Q: What does r2SCAN give for Cu₂Ga₂SeTe₃ in No. 5?
A: The Frohlich mass (hole) is 0.35 m_e and the Frohlich mass (electron) is 0.081 m_e.